Computed values

Compound; Space group; Functional; Result
Y3AlN; Pm-3m; r²SCAN; "volume of the conventional unit cell 108.4 Å³; number of formula units Z 1"
chalcopyrite AlCuSe2; I-42d; r2SCAN+D3(BJ)-ATM; "unit-cell volume (16 atoms) 341.6 Å³; volume per atom 21.35 Å³"